amorphous Al70B25Zr5 oxynitride with 23% N | r²SCAN+rVV10 (remark: a learned potential made the glass) | vibrational entropy at 300 K 1.50 k_B per atom | zero-point energy per atom 101 meV atom⁻¹
amorphous Hf₀.₄₉Al₀.₂₉Zr₀.₂₂O₀.₈₃N₀.₆₈ | r²SCAN+rVV10 (remark: a learned potential made the glass) | vibrational entropy at 300 K 2.21 k_B per atom | zero-point energy per atom 74.1 meV atom⁻¹
amorphous Si33Te49Se18 | r²SCAN+rVV10 (remark: a learned potential made the glass) | vibrational entropy at 300 K 4.75 k_B per atom | zero-point energy per atom 33.2 meV atom⁻¹
amorphous Se₄₅S₂₈Ge₁₇Ag₁₀ | r²SCAN+rVV10 (remark: a learned potential made the glass) | vibrational entropy at 300 K 4.68 k_B per atom | zero-point energy per atom 30.9 meV atom⁻¹
amorphous Te₃₅Ge₃₄Se₃₁ | r²SCAN+rVV10 (remark: a learned potential made the glass) | vibrational entropy at 300 K 5.23 k_B per atom | zero-point energy per atom 24.1 meV atom⁻¹
amorphous Si92La8 oxynitride with 65% N | r²SCAN+rVV10 (remark: a learned potential made the glass) | vibrational entropy at 300 K 1.43 k_B per atom | zero-point energy per atom 106 meV atom⁻¹
amorphous HfO₂-Al₂O₃-ZrO₂-Ta₂O₅ (molar ratio 68.2:9.1:18.2:4.5) | r²SCAN+rVV10 (remark: a learned potential made the glass) | vibrational entropy at 300 K 2.30 k_B per atom | zero-point energy per atom 71.3 meV atom⁻¹
amorphous Se₅₅Ge₂₅Sb₂₀ | r²SCAN+rVV10 (remark: a learned potential made the glass) | vibrational entropy at 300 K 5.08 k_B per atom | zero-point energy per atom 24.9 meV atom⁻¹
amorphous Fe₇₁B₂₄W₅ | r2SCAN (remark: a learned potential made the glass) | vibrational entropy at 300 K 2.87 k_B per atom | zero-point energy per atom 51.9 meV atom⁻¹
amorphous Se₃₉Te₂₉Ge₂₂Sb₁₀ | r²SCAN+rVV10 (remark: a learned potential made the glass) | vibrational entropy at 300 K 5.30 k_B per atom | zero-point energy per atom 23.8 meV atom⁻¹
amorphous S₅₈Si₄₂ | r²SCAN+rVV10 (remark: a learned potential made the glass) | vibrational entropy at 300 K 2.98 k_B per atom | zero-point energy per atom 55.9 meV atom⁻¹
amorphous ZnO-Ga₂O₃-SiO₂ (molar ratio 65.9:13.6:20.5) | r²SCAN+rVV10 (remark: a learned potential made the glass) | vibrational entropy at 300 K 2.49 k_B per atom | zero-point energy per atom 71.7 meV atom⁻¹
amorphous SiO₂-P₂O₅ (molar ratio 90.1:9.9) | r²SCAN+rVV10 (remark: a learned potential made the glass) | vibrational entropy at 300 K 1.71 k_B per atom | zero-point energy per atom 105 meV atom⁻¹
amorphous In61Mg20Zn19 oxide | r²SCAN+rVV10 (remark: a learned potential made the glass) | vibrational entropy at 300 K 2.61 k_B per atom | zero-point energy per atom 61.1 meV atom⁻¹
amorphous Te₃₀Sb₂₈Ge₂₂Si₂₀ | r²SCAN+rVV10 (remark: a learned potential made the glass) | vibrational entropy at 300 K 4.87 k_B per atom | zero-point energy per atom 28.4 meV atom⁻¹
amorphous Si63Mg37 oxynitride with 30% N | r²SCAN+rVV10 (remark: a learned potential made the glass) | vibrational entropy at 300 K 1.62 k_B per atom | zero-point energy per atom 96.7 meV atom⁻¹